Computed values

According to EAM (force field), L10 PdAu (space group P4/mmm) has a cell volume V (Z = 1) of 31.66 Å³. According to DFT (r2SCAN), Ti2Ta4In3C3 (space group C2/c, #15) has a cell volume V (Z = 4) of 733.9 Å³ and a volume per atom of 15.29 Å³. At the DFT (PBEsol) level, ordered MoS1.75Te0.25 (space group R3m, #160) shows a cell volume V (hexagonal axes, 36 atoms) of 665.5 Å³. According to PET-OMAD-S (machine-learned potential), YAu4Ag2 (space group I4/mmm, #139) has a cell volume V (14 atoms) of 261.5 Å³ and a volume per atom of 18.68 Å³. According to MACE-MPA-0+D3(BJ) (machine-learned potential), SnSiO4 (space group F-43m) has a cell volume V of 546.7 Å³ and a number of formula units Z of 4. According to DFT (LDA), Ta3B2Si (space group C2/m, #12) has a cell volume V (12 atoms) of 158.8 Å³ and a volume per atom of 13.24 Å³. According to rev-vdW-DF2, Re2MoTe6 (space group C2/m) has a cell volume V (18 atoms) of 445.7 Å³. At the DFT (PBEsol) level, Sc2Rh6P (space group Fm-3m) shows a cell volume V of 538.2 Å³, a number of formula units Z of 4 and a volume per atom of 14.95 Å³. At the DFT (r2SCAN) level, La2Au3Sn6 (space group I4mm) shows a cell volume V (22 atoms) of 571.6 Å³. According to DFT (PBE), TaCrN2 (space group P-3m1, #164) has a cell volume V (4 atoms) of 39.18 Å³. At the WC level, cubic perovskite SrNbO3 shows a cell volume V of 65.21 Å³ and a number of atoms in the cell of 5. At the DFT (r2SCAN) level, ordered LiGeAs0.75P0.25 (space group R3m, #160) shows a cell volume V (hexagonal axes) of 719.6 Å³ and a number of atoms in the cell of 36.